Simulation summary

PBE+D3(BJ) run on tungsten trisulfide (P-421m, no. 113) finished: unit cell volume (Z = 4) = 480.7 Å³, volume per atom = 30.04 Å³
MACE-MPA-0 (machine-learned potential) run on NbCo (P2/m, no. 10) finished: unit cell volume (6 atoms) = 85.70 Å³, volume per atom = 14.28 Å³
r2SCAN+rVV10 run on Cs12NbIn6As9 (P-1, no. 2) finished: unit cell volume (Z = 2) = 2036 Å³
PBEsol run on GdPt5 (P6/mmm, no. 191) finished: unit cell volume (6 atoms) = 106.8 Å³
r2SCAN run on rhodochrosite (manganese carbonate) finished: unit cell volume (hexagonal axes) = 306.0 Å³, number of formula units Z = 6
r2SCAN run on Cu2GeS2Te (Imm2, no. 44) finished: unit cell volume = 250.4 Å³, number of atoms in the cell = 12
HSE06 run on ZnGaAsS (R3m, no. 160) finished: unit cell volume (hexagonal axes) = 258.8 Å³, number of atoms in the cell = 12
r2SCAN+rVV10 run on gallium(III) sulfide (Cmc21, no. 36) finished: unit cell volume (20 atoms) = 400.2 Å³, volume per atom = 20.01 Å³
HSE06+D3 run on InSiTe3 (P-31m) finished: unit cell volume = 290.6 Å³, number of atoms in the cell = 10
r2SCAN+U run on GdCrO3 (Pnma) finished: unit cell volume = 223.8 Å³, number of atoms in the cell = 20
LDA run on B4 zinc oxide finished: unit cell volume (Z = 2) = 46.07 Å³
PBEsol run on Ti6AlInC2 (Pmma, no. 51) finished: unit cell volume = 290.0 Å³, number of formula units Z = 2, volume per atom = 14.50 Å³